Calculated properties

Q: What does PBE give for rhombohedral V4S7Se in R3m, #160 (remark: doubtful; another spin order may be lower)?
A: The magnetic moment is 2.98 μB per formula unit.